Calculated properties

[r²SCAN] BaAu2P4 (barium gold phosphide) (space group Fddd): unit cell volume = 1352 Å³, number of atoms in the cell = 56
[HSE] Ga3BNP3 (space group Cm): unit cell volume = 252.6 Å³, number of formula units Z = 2, volume per atom = 15.79 Å³
[r²SCAN] LiReO4 (lithium rhenium oxide) (space group P-1): unit cell volume = 517.7 Å³, number of formula units Z = 6
[r²SCAN] Ti4Au4N3 (titanium gold nitride) (space group R-3m): unit cell volume (hexagonal axes) = 433.6 Å³, number of formula units Z = 3
[GGA-PBEsol] La3ThZn2 (space group Fmm2): unit cell volume (24 atoms) = 637.0 Å³
[PET-OMat-S (machine-learned potential)] CoPt3 (space group P4/nmm): unit cell volume (Z = 2) = 116.0 Å³, volume per atom = 14.50 Å³
[GGA-PBE] NbFe6Ge6 (space group P6/mmm): unit cell volume = 176.8 Å³, number of formula units Z = 1
[DFT-LDA] F (space group Pbca): unit cell volume (16 atoms) = 191.6 Å³